Computed values

Crystal & Symmetry & Method & Result \\
\hline
Zr2TaNbSi4 & P2/m & DFT-r2SCAN & conventional cell volume 145.7 Å³; number of formula units Z 1; volume per atom 18.21 Å³ \\
Li2GaO2F & P-3m1 & LAK & conventional cell volume (Z = 1) 52.14 Å³ \\
ThAu2Al2 & P4/nmm & DFT-r2SCAN & conventional cell volume 201.2 Å³; number of formula units Z 2; volume per atom 20.12 Å³ \\
SrScAs & P4/nmm & r²SCAN+D3(BJ)-ATM & conventional cell volume (Z = 2) 173.6 Å³ \\
LaAlGe & P6/mmm & DFT-r2SCAN & conventional cell volume (Z = 2) 147.6 Å³ \\
MnGa4 & Im-3m & rev-vdW-DF2 & conventional cell volume (10 atoms) 173.5 Å³ \\
Zn5S2Se2Te & I-4m2 & DFT-PBEsol & conventional cell volume 441.3 Å³; number of formula units Z 2 \\
Cs2PbBr6 & P21/c & r²SCAN+rVV10 & conventional cell volume (Z = 2) 700.7 Å³ \\